Q: What does r2SCAN give for TlSb(AsO4)2 (P-3)?
A: The energy above hull is 0.0 meV/atom, the cohesive energy is 4.09 eV/atom, the density is 5.32 g/cm³ and the formation energy with spin-orbit coupling is -1.312 eV/atom.

Q: What does r²SCAN+rVV10 give for Au2O7Se2 (#32)?
A: The nearest neighbours (Se–O) is 1.71 Å and the nearest neighbours (Au–O) is 1.96 Å.

Task: estimate the r²SCAN shifted to the HSE06 gap result for CsIO6Sr2 (#146).
Answer: refractive index at long wavelengths 1.75, electronic permittivity 3.06, refractive index at 589 nm 1.77, birefringence at long wavelengths 0.014, birefringence at 589 nm 0.015 and Abbe number 44

Q: What does r2SCAN give for MnS8Y6 (#225)?
A: The states at the Fermi level is 0.24 per eV per atom.

Task: estimate the HSE06 result for GaMo4Se4Te4 (#216) ((001)-plane biaxial strain: +0.75%).
Answer: magnetic moment 0.1 μB/atom

Task: estimate the PET-OMAD-S (machine-learned potential) result for As4ReRh3 (#6) ((001)-plane biaxial strain: -2%).
Answer: energy relative to the unstrained cell 10.01 meV/atom and mean in-plane stress, positive in tension -5.116 GPa

Q: What does r2SCAN give for a MoSi2/Si(100) Schottky contact, with interfacial W?
A: The interface energy is 1.55 J/m².

Task: estimate the BEEF-vdW result for CsLiGeF6 (P312) (+3% biaxial strain in the (0001) plane, other dimensions held).
Answer: energy relative to the unstrained cell 4.143 meV/atom and mean in-plane stress, positive in tension 1.578 GPa

Task: estimate the r²SCAN+rVV10 shifted to the HSE06 gap result for LiBaSb (P63/mmc).
Answer: refractive index at 589 nm (across c) 4.04 and refractive index at 589 nm (along c) 3.73

Task: estimate the r2SCAN result for AgAuGaZn (#216).
Answer: interband ε2 (3 eV) 12 and interband ε2 (5 eV) 2.9

Task: estimate the r2SCAN result for the (101) surface of Sc5O7 (C2/m).
Answer: surface energy 1.3 J/m2

Task: estimate the r2SCAN result for Hf4N4Zr (#87).
Answer: absorption of a small sphere in water (400 to 700 nm) 21 μm²/μm³ and absorption of a small sphere in water (700 to 1350 nm) 4.7 μm²/μm³

Task: estimate the r²SCAN+rVV10 with HSE06 band edges result for I-42d AgGaSe2(101) on F-43m SiC(110).
Answer: valence offset (film less substrate) 0.44 eV and conduction offset (film less substrate) -0.40 eV

Task: estimate the r²SCAN+rVV10 result for Cu2GeTe3(1 0 0) (#44).
Answer: surface energy 0.5 J/m2

Task: estimate the r2SCAN result for M'-fergusonite EuO4Ta.
Answer: mean phonon frequency (Eu) 142 cm-1, mean phonon frequency (Ta) 182 cm-1 and mean phonon frequency (O) 444 cm-1

Q: What does r²SCAN-L give for ordered Hf0.5Ti0.5ZrNiSi3 (#8)?
A: The density of states within about 0.4 eV of the Fermi level is 0.602 states/eV per atom.

Task: estimate the r²SCAN+U result for InV(PO4)2 (C2/m).
Answer: elastic constant (C46) 0.4 GPa

Task: estimate the HSE06 result for neutral Li in an interstitial position (Li_i) in Al2BaS2Se2 (#66) (cell size N_atoms = 42).
Answer: theoretical widest gap near the Fermi level 3.459 eV, theoretical gap between filled and empty levels 0.621 eV, net spin moment of the cell 1 μB and largest spin moment on one atom 0.102 μB

Task: estimate the HSEsol+SOC result for ordered LiBa0.5Sr0.5Sb (#164).
Answer: theoretical band gap 0.9 eV

Q: What does HSE06 give for Ca2Rh3IrSb4 (P-4m2)?
A: The theoretical band gap is 0.0 eV.

Task: estimate the HSE06 with spin–orbit coupling result for valence-band holes in Ba2C4N4O4 (#2) (remark: The holes are so heavy that they may hop rather than move in bands, which the calculation assumes).
Answer: Seebeck coefficient at 300 K (doping 1e+18 per cm³) 740 μV/K, Seebeck coefficient at 300 K (doping 1e+19 per cm³) 542 μV/K, Seebeck coefficient at 300 K (doping 1e+20 per cm³) 343 μV/K and Seebeck coefficient at 300 K (doping 1e+21 per cm³) 138 μV/K

Task: estimate the vdW-DF-cx result for half-Heusler HoNiSb.
Answer: formation energy -0.9 eV/atom

Task: estimate the r2SCAN result for CaCuAs2O7 (P21/c).
Answer: shear modulus 40.4 GPa, Young's modulus 104 GPa, Poisson ratio 0.29, density 4.30 g/cm³, hydrostatic bulk modulus 80.5 GPa and universal anisotropy index 0.75

Task: estimate the r2SCAN result for Gd2PdPt3Sn2 (#156).
Answer: states at Fermi level with spin-orbit coupling 0.46 per eV per atom